Simulation summary

## tetragonal Li₂MgTiS₄ (I-4)
DFT-PBEsol results
reciprocal of the direction-averaged inverse hole effective mass: 1.464 m0

## rhombohedral LiScBi₂O₆ (R3)
DFT-r2SCAN results
reciprocal of the direction-averaged inverse hole effective mass: 1.599 m0